Simulation summary

When SnVFe2 (Fm-3m, No. 225) is calculated with HSE06+D3, the unit cell volume (Z = 4) is 216.5 Å³.

When ZnCd3S4 (P-4m2, No. 115) is calculated with Stillinger-Weber (force field), the unit-cell volume is 187.5 Å³ and the number of formula units Z is 1.

When Ti4CuAgAl6 (C2/m) is calculated with SOGGA, the unit cell volume is 366.2 Å³, the number of atoms in the cell is 24 and the volume per atom is 15.26 Å³.

We ran r2SCAN+D4 on Bi2TeI (R-3m, No. 166) and found that its volume of the conventional unit cell (hexagonal axes) is 917.5 Å³ and its number of formula units Z is 6.

We ran SevenNet-l3i5 (machine-learned potential) on PdPt3Si8 (Pm-3m) and found that its unit cell volume is 193.8 Å³ and its number of atoms in the cell is 12.

When ordered Hg0.8Zn0.2Se0.4Te0.6 (R3m, No. 160) is calculated with PET-OMat-S (machine-learned potential), the unit cell volume (hexagonal axes, 30 atoms) is 989.7 Å³ and the volume per atom is 32.99 Å³.

When zinc-blende GaAs (F-43m) is calculated with GGA-PBEsol, the unit-cell volume (Z = 4) is 184.2 Å³.

When monoclinic double perovskite TaDySr2O6 is calculated with r²SCAN, the cell volume is 281.8 Å³ and the number of atoms in the cell is 20.

We ran PET-OMat-S (machine-learned potential) on TiTaNb2Ir8 (R3m) and found that its cell volume V (hexagonal axes) is 587.6 Å³ and its number of formula units Z is 3.

We ran vdW-DF2 on A15 AuZr3 and found that its cell volume is 180.4 Å³, its number of formula units Z is 2 and its volume per atom is 22.55 Å³.

When TaNbGeSi3 (P4mm) is calculated with GGA-PBEsol, the unit cell volume (6 atoms) is 88.81 Å³.

When Ru3AgNi2Pt2 (Pmm2, No. 25) is calculated with r²SCAN, the unit cell volume is 109.3 Å³, the number of atoms in the cell is 8 and the volume per atom is 13.66 Å³.